First-principles data

B1 H2 Pd6 (C2/m), temperature: 300 / self-consistent phonons (a learned potential corrected by r²SCAN, on DFT's structure as the potential relaxed it when warm) / vibrational entropy at 300 K by SCPH in a potential corrected to r2SCAN: 253.8 J/(mol K) / anharmonicity σ, without zero-point motion, at 300 K by SCPH in a potential corrected to r2SCAN: 0.50